Simulation summary

Crystal  Symmetry  Theory  Result
normal spinel Mg2SnO4  Fd-3m  MACE-MPA-0 (machine-learned potential)  cell volume (56 atoms) 650.8 Å³
Si₂GeN₄  P2₁/m  GGA-PBE  unit cell volume 157.9 Å³; number of atoms in the cell 14
KTlTiF₆  P3m1  SevenNet-0 (machine-learned potential)  volume of the conventional unit cell (Z = 1) 150.2 Å³; volume per atom 16.69 Å³
Li₂SbNbO₆  R3  GGA-PBE  conventional cell volume (hexagonal axes, Z = 3) 322.1 Å³; volume per atom 10.74 Å³